Calculated properties

According to r²SCAN, V2B3 (space group Cmcm) has an electronic DOS at the Fermi energy of 0.39 per eV per atom.
At the r²SCAN+rVV10 level, Ca$_{5}$Bi$_{2}$Sb$_{2}$ (space group Cmce) shows a density of 5.13 g/cc, a decomposition energy ΔE$_{d}$ (compound minus competing phases) of 13 meV atom⁻¹, a cohesive energy per atom of 3.51 eV atom⁻¹ and a D(E$_{F}$) of 0.22 per eV per atom.